According to r2SCAN, Sc3TlB (No. 221) has a N(EF) with SOC of 0.81 per eV per atom.